First-principles data

Mg2ZnAs2 (P3m1), gap: G0W0
functional: r2SCAN with the gap of G₀W₀@r2SCAN, with independent particles
highest principal long-wave refractive index: 3.24
energy of the single oscillator that stands for its dispersion: 4.1 eV